{"compound": "YCo5Ga7 intermetallic", "space_group": "Imm2, no. 44", "method": "r2SCAN", "modulus of rigidity [GPa]": 74.5, "E [GPa]": 188, "Poisson's ratio ν": 0.26, "mass density [g/cm³]": 7.98, "bulk modulus of elasticity [GPa]": 131, "universal anisotropic index": 0.06}
{"compound": "BiPdSbO6", "space_group": "P-31c, no. 163", "method": "r2SCAN", "modulus of rigidity [GPa]": 66.0, "E [GPa]": 173, "Poisson's ratio ν": 0.31, "mass density [g/cm³]": 7.46, "bulk modulus of elasticity [GPa]": 145, "universal anisotropic index": 0.48}
{"compound": "HfCrSi", "space_group": "Pnma", "method": "PBEsol", "modulus of rigidity [GPa]": 102, "E [GPa]": 259}
{"compound": "Li2CoGeS4", "space_group": "Pc", "method": "r2SCAN", "modulus of rigidity [GPa]": 21.2, "E [GPa]": 55.0, "Poisson's ratio ν": 0.30, "mass density [g/cm³]": 2.86, "bulk modulus of elasticity [GPa]": 45.4, "universal anisotropic index": 0.24, "experiment": "Li2CoGeS4 (orthorhombic): density = 2.872 g/cm³ (calculated from lattice parameters)"}
{"compound": "La4SbTe3", "space_group": "I4/mmm, no. 139", "method": "r2SCAN+rVV10", "modulus of rigidity [GPa]": 29.3, "E [GPa]": 75.6, "Poisson's ratio ν": 0.29, "mass density [g/cm³]": 6.47, "bulk modulus of elasticity [GPa]": 60.0, "universal anisotropic index": 3.4}
{"compound": "SrPt2Cd4", "space_group": "P42/mnm", "method": "r2SCAN+rVV10", "modulus of rigidity [GPa]": 24, "E [GPa]": 65}
{"compound": "SrAg2RuF8 (strontium silver ruthenium fluoride)", "space_group": "P2/m, no. 10", "method": "r2SCAN", "modulus of rigidity [GPa]": 17.8, "E [GPa]": 47.5, "Poisson's ratio ν": 0.33, "mass density [g/cm³]": 5.20, "bulk modulus of elasticity [GPa]": 42.6, "universal anisotropic index": 0.94}
{"compound": "Ni4Pt5Zn intermetallic", "space_group": "P4/mmm, no. 123", "method": "r2SCAN", "modulus of rigidity [GPa]": 91.6, "E [GPa]": 241, "Poisson's ratio ν": 0.32, "mass density [g/cm³]": 15.9, "bulk modulus of elasticity [GPa]": 221, "universal anisotropic index": 0.54}
{"compound": "ZrTi2Ni9 intermetallic", "space_group": "R-3m, no. 166", "method": "r2SCAN", "modulus of rigidity [GPa]": 95.1, "E [GPa]": 247, "Poisson's ratio ν": 0.30, "mass density [g/cm³]": 8.34, "bulk modulus of elasticity [GPa]": 204, "universal anisotropic index": 0.16}
{"compound": "Th5Pb3", "space_group": "P63/mcm", "method": "r2SCAN", "modulus of rigidity [GPa]": 32.9, "E [GPa]": 86.1, "Poisson's ratio ν": 0.31, "mass density [g/cm³]": 11.5, "bulk modulus of elasticity [GPa]": 74.1, "universal anisotropic index": 0.39}
{"compound": "Sc4Zr3O12 (scandium zirconium oxide)", "space_group": "P1, no. 1", "method": "r2SCAN", "modulus of rigidity [GPa]": 80.5, "E [GPa]": 212, "Poisson's ratio ν": 0.32, "mass density [g/cm³]": 4.81, "bulk modulus of elasticity [GPa]": 193, "universal anisotropic index": 0.61}
{"compound": "Sr3TiRuO7 (strontium titanium ruthenium oxide)", "space_group": "I4mm, no. 107", "method": "r2SCAN", "modulus of rigidity [GPa]": 89.0, "E [GPa]": 225, "Poisson's ratio ν": 0.26, "mass density [g/cm³]": 5.58, "bulk modulus of elasticity [GPa]": 158, "universal anisotropic index": 0.18}
{"compound": "PaHfO4 (protactinium hafnium oxide)", "space_group": "P2/c, no. 13", "method": "r2SCAN", "modulus of rigidity [GPa]": 77, "E [GPa]": 199}
{"compound": "RaHfN2 (radium hafnium nitride)", "space_group": "P4/nmm, no. 129", "method": "r2SCAN+rVV10", "modulus of rigidity [GPa]": 42, "E [GPa]": 112}
{"compound": "Zr3NiPdAuZn3", "space_group": "P-6", "method": "r2SCAN", "modulus of rigidity [GPa]": 50.1, "E [GPa]": 134, "Poisson's ratio ν": 0.34, "mass density [g/cm³]": 9.06, "bulk modulus of elasticity [GPa]": 139, "universal anisotropic index": 0.62}
{"compound": "VRuRh6Ir", "space_group": "Fmm2", "method": "r2SCAN", "modulus of rigidity [GPa]": 162, "E [GPa]": 410}
{"compound": "Nb2Co2GaBi intermetallic", "space_group": "I-42d, no. 122", "method": "r2SCAN", "modulus of rigidity [GPa]": 83.1, "E [GPa]": 213, "Poisson's ratio ν": 0.28, "mass density [g/cm³]": 9.52, "bulk modulus of elasticity [GPa]": 163, "universal anisotropic index": 0.11}
{"compound": "ordered Sc0.125Al0.875N", "space_group": "Cm, no. 8", "method": "r2SCAN", "modulus of rigidity [GPa]": 109, "E [GPa]": 276, "Poisson's ratio ν": 0.27, "mass density [g/cm³]": 3.30, "bulk modulus of elasticity [GPa]": 198, "universal anisotropic index": 0.02}
{"compound": "Zr4PtGa", "space_group": "I422", "method": "r2SCAN", "modulus of rigidity [GPa]": 24.0, "E [GPa]": 67.8, "Poisson's ratio ν": 0.41, "mass density [g/cm³]": 8.60, "bulk modulus of elasticity [GPa]": 128, "universal anisotropic index": 4.5}
{"compound": "Pd2In2Al intermetallic", "space_group": "P-3m1, no. 164", "method": "r2SCAN", "modulus of rigidity [GPa]": 51.1, "E [GPa]": 134, "Poisson's ratio ν": 0.31, "mass density [g/cm³]": 8.46, "bulk modulus of elasticity [GPa]": 117, "universal anisotropic index": 0.28}
{"compound": "Zr2CSb", "space_group": "P63/mmc, no. 194", "method": "r2SCAN", "modulus of rigidity [GPa]": 58.2, "E [GPa]": 154, "Poisson's ratio ν": 0.32, "mass density [g/cm³]": 7.28, "bulk modulus of elasticity [GPa]": 143, "universal anisotropic index": 1.9}
{"compound": "Y6C3Te2", "space_group": "C2/m, no. 12", "method": "r2SCAN", "modulus of rigidity [GPa]": 47.9, "E [GPa]": 119, "Poisson's ratio ν": 0.24, "mass density [g/cm³]": 5.30, "bulk modulus of elasticity [GPa]": 76.6, "universal anisotropic index": 0.28}
{"compound": "Ti2ZnN (titanium zinc nitride)", "space_group": "R-3m, no. 166", "method": "r2SCAN", "modulus of rigidity [GPa]": 88.7, "E [GPa]": 223, "Poisson's ratio ν": 0.25, "mass density [g/cm³]": 5.63, "bulk modulus of elasticity [GPa]": 151, "universal anisotropic index": 1.4}
{"compound": "Ir3Si", "space_group": "I4/mcm", "method": "r2SCAN", "modulus of rigidity [GPa]": 121, "E [GPa]": 324}